Simulation summary

[r²SCAN] LaPtAl₃ in I4mm, no. 107: formation enthalpy = -0.92 eV per atom
[HSE] BiSc(BO₃)₂ in R-3, no. 148, O vacancy defect (Vac_O) (remark: further charges may be stable): charge-state transition level (+2/0) referenced to the VBM = 3.34 eV, charge-state transition level (+2/0) under the CBM = 1.78 eV
[r2SCAN+rVV10] C₁₇H₁₃BrN₄O₂S in P-1, no. 2: average electron effective mass = 11.00 m_e
[r2SCAN+rVV10 with HSE06 band edges] monolayer arsenene on TiN(100) (remark: this method failed a lab check: a barrier's change between two contacts, against spectra): electron Schottky barrier = 0.196 eV, hole Schottky barrier = 1.909 eV
[HSE] barium dititanate in C2/m, no. 12, +3.38% shear strain between [100] and [010]: computed minimum direct band gap = 4.107 eV
[GGA-PBEsol] ReAlSi in P4/nmm, no. 129: formation enthalpy = -0.53 eV per atom
[r2SCAN+rVV10] Sc₂CoNi in Fm-3m, no. 225: formation enthalpy = -0.39 eV per atom
[GGA-PBEsol] Li₂YBiTe₄ in P2/m, no. 10 (remark: without LO-TO splitting): ω_max(Γ) = 218 cm^-1